First-principles data

[r2SCAN meta-GGA] Pt4Be3 (P4/mmm): total spin moment = 0.00 μB/formula unit
[GGA-PBEsol] CoIrNiAl (Pmmm) (remark: another spin order may be lower): total spin moment per formula unit = 1.40 μB
[r2SCAN meta-GGA] Co9GeSi2 (Pmmn): magnetic moment = 13.04 μB per formula unit
[r²SCAN+rVV10] K2Ge3O7 (Cmc2_1): magnetic moment per formula unit = 0.00 μB
[r2SCAN meta-GGA] zinc-blende ZnSe (F-43m): magnetic moment = 0.00 μB per formula unit
[r2SCAN meta-GGA] EuGaSn (P63/mmc) (remark: the magnetic order is undecided): net moment = 0.00 μB/formula unit
[GGA-PBEsol] Ba3IrO7 (P4/mbm): magnetic moment = 0.98 μB per formula unit
[r²SCAN+rVV10] BaCdSb2 (Imm2): total spin moment = 0.00 μB/formula unit
[r²SCANh] LuBi7Cd16Sb8O48 (R3): net magnetic moment = 0.00 μB/formula unit
[GGA-PBE] HfIrGe (Pnma): net magnetic moment = 0.00 μB/formula unit
[r²SCAN+U] Ce2YbUO6 (P2_1/c): magnetic moment = 4.0 μB per formula unit
[r²SCAN+rVV10] Ca3MgSi2 (Pmc2_1): net moment per formula unit = 0.00 μB
[r²SCAN+rVV10] LiPo (P-6m2): magnetic moment = 0.00 μB per formula unit
[r²SCAN+U] liebenbergite (nickel(II) orthosilicate): total spin moment per formula unit = 0.00 μB
[GGA-PBEsol] Ni7Al (Fm-3m): net magnetic moment = 2.63 μB per formula unit
[OFR2] Heusler Co2MnSi (Fm-3m): total spin moment = 5.0 μB/formula unit
[BEEF-vdW] TiCuAgF8 (P3m1) (remark: another spin order may be lower): magnetic moment = 0.53 μB per formula unit
[PBE+D3] (POCl3)(Cl2) (Cm): magnetic moment = 0.00 μB/formula unit
[GGA-PBE] LaSi2 (P6/mmm): net magnetic moment = 0.00 μB/formula unit
[GGA-PBEsol] ZrSnS2 (P6_3/mmc): magnetic moment per formula unit = 0.00 μB
[r²SCAN+rVV10] CsTaW8Se6S12 (P6_3/mmc): magnetic moment = 0.00 μB per formula unit
[r²SCAN+rVV10] CsVTe2 (C2/c) (remark: the magnetic order is undecided): magnetic moment = 2.0 μB/formula unit
[BEEF-vdW] plutonium antimonide (Fm-3m) (remark: other calculations of this phase find no net moment): total spin moment = 5.05 μB per formula unit
[r²SCAN+U] MnPtO4 (I4_1md): total magnetic moment = 0.00 μB/formula unit